Fe<sub>3</sub>Si<sub>4</sub> [C2/m, no. 12] | PBEsol+DMFT | electronic heat capacity coefficient γ 36.855 mJ/(mol K²)